DFT results

When tetragonal beryllium telluride (BeTe) (P42/mnm, No. 136) is calculated with GFN1-xTB (tight binding), the unit-cell volume (8 atoms) is 180.6 Å³.